Within Boltzmann equation in PET-MAD, on a structure that the potential relaxed and DFT didn't, HfCs2O3 in Cmcm, no. 63 (temperature: 300) is found to have an off-diagonal fraction κ_OD/κ_L at 300 K (phonon Boltzmann transport, MLFF) of 13.00 %, a four-phonon scattering rate normalized to the total rate for heat-carrying phonons at 300 K (BTE with MLP force constants) of 20.0 %, a κ-weighted median phonon MFP (MLIP, BTE, 300 K) of 3.3 nm, a lattice thermal conductivity κ_a at 300 K (Boltzmann transport, ML potential) of 0.74 W/(m·K), a b-axis lattice thermal conductivity at 300 K (machine-learned interatomic potential, phonon BTE) of 0.81 W/(m·K) and a κ_ph ∥ c (300 K, BTE, ML potential) of 2.66 W/(m·K).